| Crystal | Symmetry | System | Method | Remark | Result |
|---|---|---|---|---|---|
| Th2Se5 | Pbcn | on the r2SCAN structure | r²SCANh | - | calculated minimum direct energy gap 1.46 eV |
| Mg₆Ag₅Al | Immm, #71 | - | DFT-r2SCAN | metallic, and in good metals electrons carry most of the heat | Pugh ratio (K/G) 2.30; longitudinal wave velocity 4.45 km/s; shear-wave speed c_s 2.33 km/s; average elastic wave velocity v_m 2.61 km/s; T_Debye 296 K; κ_L,min 0.73 W m-1 K-1 |